1. ThPd2H2 in P6/mmm: GGA-PBEsol conventional cell volume 65.98 Å³, number of formula units Z 1
2. TlInPd2F6 in Fm-3m: MS0 conventional cell volume (40 atoms) 630.4 Å³
3. Ta3Nb2N5 in Amm2: r²SCAN conventional cell volume (20 atoms) 216.2 Å³
4. Ga5As3Te3 in Cm: GGA-PBE conventional cell volume (Z = 2) 601.7 Å³